At the r2SCAN+rVV10 level, C16H24Mn2N2O10 (space group P-1) shows a mean Bader charge (N) of -1.30 e, a mean Bader charge (H) of 0.06 e, a mean Bader charge (Mn) of 1.53 e, a mean Bader charge (C) of 0.68 e and a mean Bader charge (O) of -1.29 e.